First-principles data

| Crystal | Symmetry | Functional | Density of states within about 0.2 eV of the Fermi level [states/eV per atom] | Mean Fermi velocity [10⁵ m/s] | Drude plasma energy (mean over directions) [eV] | Drude plasma energy (in the basal plane) [eV] | Drude plasma energy (along c) [eV] | Resistivity times mean free path, ρλ (mean over directions) [10⁻¹⁶ Ω m²] |
|---|---|---|---|---|---|---|---|---|
| Ti2CuAl | I4/mmm | r2SCAN | 1.091 | 3.227 | 4.989 | 5.276 | 4.359 | 7.624 |